formula & space group & theory & remark & result \\
\hline
NbRu4Al3 & Pmmm & SevenNet-0 (machine-learned potential) & - & conventional cell volume (8 atoms) 113.3 Å³; volume per atom 14.16 Å³ \\
ClSiZn & P$\bar{3}$m1 & r2SCAN+rVV10 & - & cell volume 132.1 Å³; number of atoms in the cell 6 \\
LaMnNbO$_{6}$ & P312 & r²SCAN & - & cell volume V 118.1 Å³; number of formula units Z 1 \\
normal spinel magnesium aluminum oxide & - & optB86b-vdW & - & cell volume (56 atoms) 537.0 Å³; volume per atom 9.590 Å³ \\
NiAs-type molybdenum mononitride & P6$_{3}$/mmc & WC & - & unit-cell volume (Z = 2) 39.56 Å³ \\
β-NiZn & Pm$\bar{3}$m & GGA-PBEsol & - & cell volume V (2 atoms) 22.97 Å³ \\
Li2CrF6 & P42/mnm & r²SCAN & - & cell volume 183.4 Å³; number of atoms in the cell 18 \\
21R-silicon carbide & - & PET-MAD-S 1.6 (machine-learned potential) & - & volume of the conventional unit cell (hexagonal axes, 42 atoms) 438.5 Å³ \\
Ca$_{3}$Cu$_{8}$Ga$_{3}$ & C2/m & r²SCAN & - & cell volume (28 atoms) 459.8 Å³ \\
CdCo$_{2}$O$_{3}$ & C2/m & GGA-PBE & - & unit cell volume (12 atoms) 128.6 Å³; volume per atom 10.71 Å³ \\
BC$_{2}$LuMg & P4/nmm & r²SCAN & - & cell volume V 138.7 Å³; number of formula units Z 2 \\
GeSiTi & P2/c & PET-OMAD-S (machine-learned potential) & - & unit cell volume (Z = 4) 175.6 Å³ \\
Ni3Si & Pm-3m & PET-OMAD-S (machine-learned potential) & - & cell volume V 41.49 Å³; number of formula units Z 1; volume per atom 10.37 Å³ \\
Co$_{2}$FeNiZr$_{2}$ & C2/m & SevenNet-0 (machine-learned potential) & - & unit cell volume 169.1 Å³; number of atoms in the cell 12; volume per atom 14.10 Å³ \\
AsClHg$_{2}$ & R3m & PW91 & - & unit cell volume (hexagonal axes) 351.5 Å³; number of formula units Z 3 \\
Li2Al & Immm & GGA-PBEsol & - & cell volume V (Z = 2) 94.63 Å³ \\
Pb$_{6}$S$_{2}$SeTe$_{3}$ & P31m & PBE+rVV10L & - & conventional cell volume 466.8 Å³; number of atoms in the cell 12; volume per atom 38.90 Å³ \\
Ca4MgPb3 & I4/mcm & r²SCAN & - & cell volume V (32 atoms) 946.6 Å³; volume per atom 29.58 Å³ \\
germanium diarsenide & Pa$\bar{3}$ & MS-PBEl & - & cell volume V 250.9 Å³; number of atoms in the cell 12 \\
MgPd$_{12}$Sc$_{3}$ & P4/mmm & r²SCAN & - & unit cell volume (16 atoms) 249.1 Å³; volume per atom 15.57 Å³ \\
Sb2Te & P4/nmm & PBE+D3 & - & cell volume (6 atoms) 182.1 Å³ \\
Mg4Cd4S7Se & P3m1 & GGA-PBEsol & - & unit-cell volume (16 atoms) 385.6 Å³ \\
In$_{3}$Ru & P4$_{2}$/mnm & HSE06 & - & unit cell volume (16 atoms) 357.0 Å³ \\
SSe$_{2}$ & C2 & r2SCAN+D3(BJ) & doubtful: it relaxed to a cell whose proportions differ from the given one's by over 8% & volume of the conventional unit cell 158.0 Å³; number of formula units Z 2; volume per atom 26.33 Å³ \\
Li2Lu2ON2 & R-3m & r²SCAN & - & cell volume (hexagonal axes, Z = 3) 240.0 Å³ \\
N$_{2}$TiZr & R$\bar{3}$m & CHGNet 0.3.0 (machine-learned potential) & - & unit cell volume (hexagonal axes) 130.8 Å³; number of formula units Z 3 \\
Al$_{2}$Ga$_{3}$P$_{4}$Sb & R3m & PBEsol0+SOC & - & unit cell volume (hexagonal axes) 645.1 Å³; number of formula units Z 3; volume per atom 21.50 Å³ \\
WRuAl & P3112 & r2SCAN+D3(BJ)+SOC & - & volume of the conventional unit cell (9 atoms) 129.5 Å³ \\
Sc5AlN6 & P2/m & r2SCAN0 & - & cell volume 129.4 Å³; number of atoms in the cell 12 \\
Ba$_{2}$HPd & I4$_{1}$/amd & r²SCAN & - & volume of the conventional unit cell (Z = 4) 484.2 Å³ \\
CrTa$_{2}$Ti$_{2}$ & P$\bar{1}$ & GGA-PBEsol & - & volume of the unit cell 79.02 Å³; number of formula units Z 1; volume per atom 15.80 Å³ \\
Cu$_{3}$FrS$_{4}$Ti & P2$_{1}$/m & r²SCAN & - & unit-cell volume 414.7 Å³; number of atoms in the cell 18 \\